Computed values

crystal & space group & functional & unit cell volume (Z = 1) [Å³] & volume per atom [Å³] \\
\hline
U₂ZrN₃ & P3̄m1 & DFT-r2SCAN & 82.74 & 13.79 \\